Q: What does r²SCAN give for PdCoZr₄P₂ [Pm] (remark: metallic, and in good metals electrons carry most of the heat)?
A: The K/μ is 1.95, the speed of sound (longitudinal) is 6.03 km/s, the shear-wave speed cs is 3.33 km/s, the average sound velocity is 3.71 km/s, the Debye temperature θD is 426 K and the minimum lattice thermal conductivity is 1.0 W/(m K).

Q: What does r²SCAN give for PbNa₄Ge₂S₆ [C2] (remark: without LO-TO splitting)?
A: The highest-frequency Γ mode without LO–TO splitting is 397 cm-1.

Q: What does r²SCAN+rVV10 give for TlSb₃F₁₈ [P3̄]?
A: The modulus of rigidity (G) is 10.6 GPa, the Young's modulus is 27.4 GPa, the ν is 0.29, the D_calc is 4.78 g/cm³, the inverse volume compressibility is 21.3 GPa and the A^U is 0.80.

Q: What does LAK give for a Sb substitutional on Si in Au₂YSi₂ [I4/mmm] (substituted fraction x = 1/10) (remark: doubtful: it includes the strain energy of another functional's geometry)?
A: The substitution energy E_sub is 0.78 eV.

Task: estimate the r²SCAN result for YNiBC [P4/nmm].
Answer: ρ(300 K) 17.0 uOhm cm

Q: What does r²SCAN+SOC give for HfRuGe [P-62m]?
A: The electronic density of states near the Fermi level (within about 0.2 eV) is 0.378 states/eV per atom.

Task: estimate the r²SCAN result for In₂Mg₅ [Ibam].
Answer: zz component of the In electric-field-gradient tensor in its principal axis system -2.40 ×10²¹ V/m², ηQ(In) 0.42, In NQCC (absolute value) 44.8 MHz and highest ν_NQR(In) 7.36 MHz

Task: estimate the r²SCAN result for the 99Ru Mössbauer spectrum of Sr2NiRuO6 [P4/mnc].
Answer: isomer shift (IS) at the Ru site relative to Ru metal 0.25 mm/s, Ru quadrupole coupling constant -0.13 mm/s, zz component of the Ru electric-field-gradient tensor in its principal axis system -1.73 ×10²¹ V/m² and ηQ(Ru) 0.00

Q: What does r²SCAN give for a neutral Sb-site vacancy (site 3 of 3) in PdRh₃Ba₂Sb₄ [P4̄m2] (supercell size: 30 atoms)?
A: The mean outward NN displacement Δr around the defect is 0.407 Å and the maximum host-atom displacement Δr_max is 0.526 Å.

Q: What does r²SCAN give for NiAl/Si(110)?
A: The interface energy is 0.96 J/m2.

Task: estimate the r²SCAN result for Sn₄Ir₂Y₃ [C2/m].
Answer: elastic constant C11 117 GPa, elastic constant C12 86.7 GPa, elastic constant C13 43.0 GPa, elastic constant C22 166 GPa, elastic constant C23 47.8 GPa and elastic constant C33 187 GPa

Q: What does HSE06 give for Sr2PbSnO6 [P21/c]?
A: The calculated minimum direct energy gap is 2.384 eV.

Q: What does r²SCAN give for MoLa₂O₆(101) surface [I4₁/acd] (O-terminated, with a half-occupied layer of O, La and Mo beneath)?
A: The specific surface energy is 0.83 J/m2.

Q: What does r²SCAN give for SnAlTa₆ [Pm3̄]?
A: The real permittivity ε′ at 633 nm is 4.3 and the imaginary permittivity ε″ at 633 nm is 27.

Q: What does HSE06+BSE give for KTaO3 [Pm-3m] (started as P4mm)?
A: The refractive index at 589 nm including excitonic effects is 2.419.
Experiment gives KTaO3 (Pm-3m) a refractive index of 2.24 (cubic perovskite, at 633 nm, 298 K).

Task: estimate the r²SCAN with HSE06 band edges result for Sb vacancy in TmPtSb [F-43m] (in the growth that favours it most).
Answer: charge-state +2 formation energy (EF at the VB maximum) 4.09 eV, charge-state +1 formation energy (EF at the VB maximum) 3.10 eV, charge-state 0 formation energy (EF at the VB maximum) 3.15 eV, charge-state -1 formation energy (EF at the VB maximum) 3.50 eV and charge-state -3 formation energy (EF at the VB maximum) 5.48 eV

Q: What does r²SCAN+rVV10 give for F-43m AlAs(111)B on R-3m GaGeTe(0001), fit 2?
A: The interface separation energy is 0.435 J/m2, the shortest film–substrate distance is 2.72 Å and the interface dipole Δ is 0.800 eV.

Q: What does r²SCAN-L give for SrCuIn2Sn [I4mm] (on the lattice of SrAgIn2Sn)?
A: The electronic density of states near the Fermi level (within about 0.2 eV) is 0.224 states/eV per atom.

Task: estimate the r²SCAN result for Hf4SnC3 [P63/mmc].
Answer: volume-specific absorption cross-section σ_abs/V of a small sphere in H₂O (400–700 nm) 15 μm²/μm³ and volume-specific absorption cross-section σ_abs/V of a small sphere in H₂O (700–1350 nm) 5.3 μm²/μm³

Q: What does r²SCAN give for ordered ZrGe₀.₅Si₁.₅ [Pmmn]?
A: The compression modulus is 127 GPa.

Q: What does PBEsol on HSE06 bands give for holes in InS (indium monosulfide) [Pnnm] (remark: The mobility isn't shown to be converged with the carriers' mesh of wavevectors)?
A: The μ_drift (300 K) is 72 cm² V⁻¹ s⁻¹, the weighted mobility μw at 300 K is 76 cm² V⁻¹ s⁻¹, the diffusivity at 300 K is 1.9 cm²/s, the transport lifetime τtr at 300 K is 24 fs, the m*_cond(300 K) is 0.58 mₑ and the total DOS mass md* at T = 300 K is 1.0 mₑ.

Task: estimate the r²SCAN shifted to the HSE06 gap result for AlBaH₄I [C2/m].
Answer: long-wavelength refractive index 1.88, ε_inf 3.52, refractive index at 589 nm 1.93, Δn (long-wavelength limit) 0.023, 589 nm birefringence 0.027 and Abbe value 23

Q: What does PBEsol give for ordered HgIn₀.₅Al₀.₅Br₂ [Cm] (remark: without LO-TO splitting)?
A: The highest-frequency Γ mode without LO–TO splitting is 396 cm-1.

Q: What does r²SCAN give for B and Co on each other's sites in Co₂TaB [P2₁/c] (charge: 0)?
A: The antisite pair formation energy (nearby sites) is 3.14 eV.

Task: estimate the r²SCAN+U result for Fe₃CrSb₂P₆O₂₄ [R3].
Answer: Cr atomic magnetic moment μ(Cr) -2.44 Bohr magnetons

Task: estimate the r²SCAN+rVV10 result for SnAsSe₄ [C2/m].
Answer: compression modulus 32 GPa

Q: What does rVV10 give for ZrP₂O₆F₂ [P3̄m1]?
A: The minimum optical phonon frequency ω_min at the Γ point (imaginary modes negative) is 23.67 cm-1.

Task: estimate the r²SCAN result for Sr2Cu2ZnAl [Ibam].
Answer: Drude plasma frequency 4.26 eV, rms electron group velocity at EF 5.06 ×10⁵ m/s, bulk resistivity × electron mean free path 15.1 ×10⁻¹⁶ Ω m², plasma frequency along the direction where it is lowest 2.72 eV, ħω_p (max) 4.90 eV and ρλ product along the best axis 11.7 ×10⁻¹⁶ Ω m²

Q: What does r²SCAN give for ReCs₃F₈ [P6₃mc]?
A: The calculated bandgap is 2.26 eV.

Task: estimate the r²SCAN+U shifted to the HSE06 gap result for NiPbNa₂F₆ [C2/m].
Answer: long-wavelength refractive index 1.58, ε_inf 2.48, refractive index at 589 nm 1.60, Δn (long-wavelength limit) 0.013, 589 nm birefringence 0.013 and Abbe value 39

Q: What does r²SCAN give for ZnBeGe₂As₄ [I4̄2m] (at 300 kelvin)?
A: The κL,a is 31 W/(m K), the κL along b is 31 W/(m K) and the c-axis lattice thermal conductivity is 24 W/(m K).

Task: estimate the HLE16 result for Ga₄ZnP₄S [R3m].
Answer: mh* (harmonic average over directions) 0.361 mₑ